DFT results

1. amorphous Fe72Nb11Si9B8: DFT (r2SCAN) (remark: a learned potential made the glass) specific mass 7.40 g/cm^3